Computed values

formula  symmetry  case  functional  remark  result
ordered Ge0.3125Si0.6875  Cm, No. 8  hydrogen at an interstitial site, growth conditions most conducive to defect formation  r²SCAN with HSE06 band edges  -  defect formation energy at the valence band maximum (q = +1) 1.69 eV; defect formation energy at the valence band maximum (q = 0) 2.53 eV; defect formation energy at the valence band maximum (q = -1) 2.91 eV
Na3AgO2  Ibam, No. 72  sodium vacancy, 8g site at (0, 0.26, 0.25), under growth conditions most favorable to the defect  r²SCAN with HSE06 band edges  further charges may be stable  defect formation energy at the valence band maximum (q = -1) 1.39 eV
Dy3CuGeSe7  P63  Dy on Ge's site, in the growth that favours it most  r²SCAN with HSE06 band edges  -  defect formation energy at the valence band maximum (q = 0) 3.10 eV; defect formation energy at the valence band maximum (q = -1) 3.14 eV
SrSnS3  Pnma  Sn vacancy, in the growth that favours it most  r²SCAN with HSE06 band edges  -  defect formation energy at the valence band maximum (q = -3) 6.82 eV; defect formation energy at the valence band maximum (q = -4) 8.35 eV
Sr2MgBiSb  Cmc2_1, No. 36  iron-on-magnesium substitution, growth conditions most conducive to defect formation  r²SCAN+rVV10 with HSE06 band edges  -  defect formation energy at the valence band maximum (q = +2) 1.36 eV; defect formation energy at the valence band maximum (q = +1) 1.04 eV; defect formation energy at the valence band maximum (q = 0) 1.28 eV; defect formation energy at the valence band maximum (q = -1) 2.21 eV
olivine-type Mg2SiSe4  -  europium-on-magnesium substitution, 4c site (0.23, 0.25, 0.49), most favorable growth conditions for this defect  r²SCAN with HSE06 band edges  -  defect formation energy at the valence band maximum (q = +2) 0.49 eV; defect formation energy at the valence band maximum (q = +1) -0.14 eV; defect formation energy at the valence band maximum (q = 0) 0.71 eV; defect formation energy at the valence band maximum (q = -1) 4.27 eV
Na2AuSb  Cmcm  interstitial Au, in the growth that favours it most  r²SCAN+rVV10 with HSE06 band edges  -  defect formation energy at the valence band maximum (q = +1) 0.39 eV; defect formation energy at the valence band maximum (q = 0) 1.05 eV; defect formation energy at the valence band maximum (q = -1) 2.41 eV
RuPSe  P2_1/c, No. 14  phosphorus vacancy, growth conditions most conducive to defect formation  r²SCAN with HSE06 band edges  further charges may be stable  defect formation energy at the valence band maximum (q = 0) 2.53 eV; defect formation energy at the valence band maximum (q = -1) 2.59 eV; defect formation energy at the valence band maximum (q = -2) 3.54 eV; defect formation energy at the valence band maximum (q = -3) 4.73 eV
Nb2S9  P-1, No. 2  bromine-on-sulfur substitution, Wyckoff 2i, x = 0.4, y = 0.09, z = 0.21, growth conditions giving the defect its lowest formation energy  r²SCAN+rVV10 with HSE06 band edges  -  defect formation energy at the valence band maximum (q = +1) 1.14 eV; defect formation energy at the valence band maximum (q = 0) 1.01 eV; defect formation energy at the valence band maximum (q = -1) 1.70 eV
Cs2GeCl6  Fm-3m  Cs vacancy, in the growth that favours it most  r²SCAN+rVV10 with HSE06 band edges  -  defect formation energy at the valence band maximum (q = +1) 1.57 eV; defect formation energy at the valence band maximum (q = 0) 2.09 eV; defect formation energy at the valence band maximum (q = -1) 3.66 eV
Ag2BeSnS4  I-4, No. 82  antisite tin on the beryllium sublattice, growth conditions most conducive to defect formation  r²SCAN with HSE06 band edges  further charges may be stable  defect formation energy at the valence band maximum (q = +2) -0.93 eV; defect formation energy at the valence band maximum (q = +1) 0.28 eV; defect formation energy at the valence band maximum (q = 0) 1.44 eV
ordered Sn0.75Ge0.25O2  Immm, No. 71  germanium interstitial, growth conditions most conducive to defect formation  r²SCAN with HSE06 band edges  further charges may be stable  defect formation energy at the valence band maximum (q = +4) -6.23 eV; defect formation energy at the valence band maximum (q = +3) -4.28 eV; defect formation energy at the valence band maximum (q = +2) -2.71 eV; defect formation energy at the valence band maximum (q = 0) 2.94 eV